First-principles data

| Formula | Method | Remark | Result |
|---|---|---|---|
| YGe (010) grown on Te2O5 (001) | r2SCAN+rVV10 | this method failed a lab check: work of separation | work of separation 2.61 J/m² |
| Tb2O2Te (101) grown on AlInN2 (010) [wurtzite (10-10)] | r2SCAN+rVV10 | - | work of separation 1.30 J/m²; shortest distance across 2.20 Å; interface dipole -1.64 eV |
| Hf2S (0001) grown on BaAg2 (011), lattice match 2 | r2SCAN+rVV10 | - | work of separation 1.90 J/m²; shortest distance across 2.77 Å; contact potential 2.24 eV |
| RbH (100) grown on BaHCl (001) | r2SCAN+rVV10 | - | work of separation 0.32 J/m²; shortest distance across 3.09 Å; interface dipole -1.51 eV |
| Mo2N (001) grown on CuS2 (100) | r2SCAN+rVV10 | - | work of separation 2.28 J/m²; shortest distance across 2.40 Å; contact potential -1.47 eV |
| GdGaO3 (001) grown on Rb2PtS2 (001) | r2SCAN+rVV10 | - | work of separation 0.37 J/m²; shortest distance across 2.87 Å; interface dipole 0.81 eV |
| NiSi2 (110) grown on BaPd (010) | r2SCAN+rVV10 | - | work of separation 1.22 J/m²; shortest distance across 3.05 Å; contact potential 2.55 eV |
| Ag3Sn (100) grown on InN (10-10) | r2SCAN+rVV10 | this method failed a lab check: work of separation | work of separation 1.57 J/m² |
| LuPO4 (110) grown on tetragonal BaTiO3 (100) | r2SCAN+rVV10 | - | work of separation 0.900 J/m²; shortest distance across 2.08 Å; interface dipole 0.597 eV |
| Pm-3m NiAl(110) on P63/mmc La(0001) | r2SCAN+rVV10 | - | work of separation 2.57 J/m²; shortest distance across 2.74 Å; contact potential 1.48 eV |
| Im-3m K(110) on Fm-3m K2Pt(110) | r2SCAN+rVV10 | this method failed a lab check: work of separation | work of separation 0.347 J/m² |
| P42/mnm MgF2(110) on R3m KNO3(11-20) | r2SCAN+rVV10 | - | work of separation 0.804 J/m²; shortest distance across 2.13 Å; interface dipole 1.66 eV |
| InAs (110) grown on MoO3 (100), lattice match 2 | r2SCAN+rVV10 | - | work of separation 0.280 J/m²; shortest distance across 1.80 Å; interface dipole -2.30 eV |
| ScGe (111) grown on HoNiSb (110) | r2SCAN+rVV10 | this method failed a lab check: work of separation | work of separation 1.93 J/m² |
| PrMg2 (110) grown on Ni (110) | r2SCAN+rVV10 | - | work of separation 3.38 J/m²; shortest distance across 2.47 Å; contact potential -1.06 eV |
| Si3Ge (110) [diamond structure (100)] grown on WO3 (001) | r2SCAN+rVV10 | - | work of separation 1.46 J/m²; shortest distance across 1.66 Å |